* MgSiN2 (space group P-6m2): r²SCAN+D3(BJ) conventional cell volume (Z = 1) 51.06 Å³
* tetragonal WO₃ (space group P4/nmm): PBEsol+U cell volume 111.6 Å³, number of formula units Z 2
* tetragonal B₄PAsSb₂ (space group I-42m): TM conventional cell volume 238.8 Å³, number of atoms in the cell 16, volume per atom 14.93 Å³
* orthorhombic Gd₆NiAl₂ intermetallic (space group Immm): r2SCAN unit cell volume 972.7 Å³, number of formula units Z 4
* rhombohedral Hg₆BeS₂Se₅ (space group R3m): r2SCAN unit cell volume (hexagonal axes) 1122 Å³, number of atoms in the cell 42
* Hf₂CSn MAX phase: PBEsol volume of the conventional unit cell (Z = 2) 135.6 Å³, volume per atom 16.95 Å³
* orthorhombic Cu₂CoI₄ (copper cobalt iodide) (space group Fmm2): PBEsol unit cell volume (Z = 4) 818.3 Å³, volume per atom 29.22 Å³
* Ta4Pd3Pt (space group Fmm2): EAM (force field) (remark: doubtful: it relaxed to a cell whose proportions differ from the given one's by over 8%) cell volume V (32 atoms) 536.1 Å³